Calculated properties

amorphous Al69Si26B5 oxide; r2SCAN meta-GGA (remark: a learned potential made the glass); static dielectric constant: 6.876
melt-quenched amorphous Zr0.7Pb0.3O1.7; r2SCAN meta-GGA (remark: a learned potential made the glass); static dielectric constant: 24.425
amorphous Nb58Si19Ti16Ge7 oxide; r2SCAN meta-GGA (remark: a learned potential made the glass); static dielectric constant: 16.806
melt-quenched amorphous Hf0.44La0.29Zr0.27O1.86; r2SCAN meta-GGA (remark: a learned potential made the glass); static dielectric constant: 21.181